crystal	symmetry	theory	result
VCr2O6	P-421m	PET-OMat-S (machine-learned potential)	volume of the conventional unit cell 183.7 Å³; number of formula units Z 2; volume per atom 10.21 Å³
rock-salt BaS	Fm-3m	DFT-LDA	unit-cell volume (Z = 4) 248.0 Å³